First-principles data

- ZrCo$_{4}$Rh in F-43m, cubic: r2SCAN reflectivity at 450 nm 60 %, reflectivity at 550 nm 56 %, reflectivity at 633 nm 58 %, reflectivity at 650 nm 61 %
- LaZr2Ga2 in I4/mmm: r2SCAN reflectivity at 450 nm 46 %, reflectivity at 550 nm 49 %, reflectivity at 633 nm 42 %, reflectivity at 650 nm 42 %
- SmPd2As2 in I4/mmm: r2SCAN reflectivity at 450 nm 45 %, reflectivity at 550 nm 47 %, reflectivity at 633 nm 51 %, reflectivity at 650 nm 51 %
- Ti$_{2}$TaGe$_{6}$ in C222, orthorhombic: r2SCAN reflectivity at 450 nm 56 %, reflectivity at 550 nm 56 %, reflectivity at 633 nm 56 %, reflectivity at 650 nm 56 %
- Mn2Rh6B in Fm-3m: r2SCAN reflectivity at 450 nm 58 %, reflectivity at 550 nm 61 %, reflectivity at 633 nm 66 %, reflectivity at 650 nm 68 %
- Y$_{2}$AlSe in Cmcm, orthorhombic: r2SCAN reflectivity at 450 nm 31 %, reflectivity at 550 nm 41 %, reflectivity at 633 nm 44 %, reflectivity at 650 nm 44 %
- Pd$_{2}$CuAg$_{2}$ in C2/c, monoclinic: r2SCAN reflectivity at 450 nm 54 %, reflectivity at 550 nm 58 %, reflectivity at 633 nm 59 %, reflectivity at 650 nm 59 %
- Mg$_{4}$Ag$_{3}$Zn in R-3m, rhombohedral: r2SCAN reflectivity at 450 nm 85 %, reflectivity at 550 nm 85 %, reflectivity at 633 nm 82 %, reflectivity at 650 nm 81 %
- NiIr in R-3m: r2SCAN reflectivity at 450 nm 72 %, reflectivity at 550 nm 72 %, reflectivity at 633 nm 75 %, reflectivity at 650 nm 75 %
- Ti$_{4}$AlGeC$_{2}$ in P-6m2, hexagonal: r2SCAN reflectivity at 450 nm 45 %, reflectivity at 550 nm 46 %, reflectivity at 633 nm 49 %, reflectivity at 650 nm 50 %
- PdTe in Fm-3m, cubic: r2SCAN reflectivity at 450 nm 39 %, reflectivity at 550 nm 87 %, reflectivity at 633 nm 91 %, reflectivity at 650 nm 92 %
- Y3PtIn3Sn2 in P-62m: r2SCAN reflectivity at 450 nm 52 %, reflectivity at 550 nm 53 %, reflectivity at 633 nm 52 %, reflectivity at 650 nm 52 %
- BaAg$_{3}$Sn in I4mm, tetragonal: r2SCAN reflectivity at 450 nm 60 %, reflectivity at 550 nm 57 %, reflectivity at 633 nm 58 %, reflectivity at 650 nm 57 %
- V$_{3}$S$_{4}$ in C2/m, monoclinic: r2SCAN reflectivity at 450 nm 31 %, reflectivity at 550 nm 31 %, reflectivity at 633 nm 35 %, reflectivity at 650 nm 35 %
- LaYAs2 in R-3m: r2SCAN+rVV10 reflectivity at 450 nm 35 %, reflectivity at 550 nm 33 %, reflectivity at 633 nm 35 %, reflectivity at 650 nm 36 %
- TiV$_{4}$W$_{5}$ in P4/mmm, tetragonal: r2SCAN reflectivity at 450 nm 54 %, reflectivity at 550 nm 55 %, reflectivity at 633 nm 57 %, reflectivity at 650 nm 57 %